First-principles data

Y₅PtSb₂ (No. 62) was studied in r²SCAN+rVV10, where its log moment slope with log volume equals 1.56 and its hydrostatic bulk modulus equals 67.9 GPa.